Calculated properties

| crystal | theory | remark | result |
|---|---|---|---|
| BaSrTi$_{2}$O$_{6}$(110) [I4mm] [perovskite (100)] covered by KZnF$_{3}$(100) [Pm$\bar{3}$m] | r2SCAN+rVV10 | - | work of separation 1.97 J/m²; shortest distance across 1.98 Å; interface dipole 1.99 eV |
| CdTe(111)B [F$\bar{4}$3m] covered by Be$_{2}$C(111) [Fm$\bar{3}$m] | r2SCAN+rVV10 | - | work of separation 0.56 J/m²; shortest distance across 2.32 Å; interface dipole -0.59 eV |
| MgB$_{7}$(001) [Imma] covered by WSi$_{2}$(110) [I4/mmm] | r2SCAN+rVV10 | this method failed a lab check: work of separation | work of separation 2.78 J/m² |
| Ba$_{3}$Nb$_{2}$O$_{8}$(01$\bar{1}$2) [R$\bar{3}$m] covered by AgLaOS(102) [P4/nmm] | r2SCAN+rVV10 | - | work of separation 0.889 J/m²; shortest distance across 2.51 Å; interface dipole 1.04 eV |
| TiB$_{2}$(10$\bar{1}$2) [P6/mmm] covered by Mo$_{3}$Ge(100) [Pm$\bar{3}$n] | r2SCAN+rVV10 | - | work of separation 4.30 J/m²; shortest distance across 2.17 Å; contact potential 0.599 eV |
| HgCdO$_{2}$(100) [C2/m] covered by La$_{2}$O$_{2}$Te(101) [I4/mmm] | r2SCAN+rVV10 | - | work of separation 0.75 J/m²; shortest distance across 2.56 Å; interface dipole -1.53 eV |
| Ru(0001) deposited on AlF$_{3}$(11$\bar{2}$0) | r2SCAN+rVV10 | this method failed a lab check: a work of adhesion's change between two substrates | work of separation 0.44 J/m²; work of adhesion (at most twice the metal's surface energy) 0.44 J/m²; contact angle 150 degrees |
| InNbO$_{4}$(110) [P2/c] covered by RbTmO$_{2}$(10$\bar{1}$4) [R$\bar{3}$m] | r2SCAN+rVV10 | - | work of separation 1.27 J/m²; shortest distance across 2.06 Å; interface dipole -2.09 eV |
| CdSnAs$_{2}$(110) [I$\bar{4}$2d] covered by InAs(110) [F$\bar{4}$3m] | r2SCAN+rVV10 | - | work of separation 1.35 J/m²; shortest distance across 2.60 Å; interface dipole -0.05 eV |
| Fe(110) deposited on AlF$_{3}$(11$\bar{2}$0) | r2SCAN+rVV10 | this method failed a lab check: a work of adhesion's change between two substrates | work of separation 0.59 J/m²; work of adhesion (at most twice the metal's surface energy) 0.59 J/m²; contact angle 142 degrees |
| InGaAs$_{2}$(001) [P$\bar{4}$m2] [zincblende (100)] covered by NiO(100) [Fm$\bar{3}$m] | r2SCAN+rVV10 | - | work of separation 1.04 J/m²; shortest distance across 1.97 Å; interface dipole -0.77 eV |
| Pt(111) deposited on Sr-terminated SrZrO$_{3}$(101) | r2SCAN+rVV10 | this method failed a lab check: a work of adhesion's change between two substrates | work of separation 1.19 J/m²; work of adhesion (at most twice the metal's surface energy) 1.19 J/m²; contact angle 116 degrees |
| Ag$_{2}$GeO$_{3}$(001) [P2$_{1}$2$_{1}$2$_{1}$] covered by PbTiO$_{3}$(110) [Pm$\bar{3}$m] | r2SCAN+rVV10 | - | work of separation 1.43 J/m²; shortest distance across 2.02 Å; interface dipole -1.20 eV |
| ScNiSb(110) [F$\bar{4}$3m] covered by LiCl(100) [Fm$\bar{3}$m] | r2SCAN+rVV10 | - | work of separation 0.507 J/m²; shortest distance across 2.64 Å; interface dipole -1.28 eV |
| R-3m RbLaSe2(10-14) on Pm-3m Ca3PN(110) | r2SCAN+rVV10 | - | work of separation 0.49 J/m²; shortest distance across 2.90 Å; interface dipole 0.19 eV |
| TaN(10$\bar{1}$1) [P$\bar{6}$2m] covered by Ho(10$\bar{1}$0) [P6$_{3}$/mmc] | r2SCAN+rVV10 | - | work of separation 3.75 J/m²; shortest distance across 2.29 Å; contact potential -0.61 eV |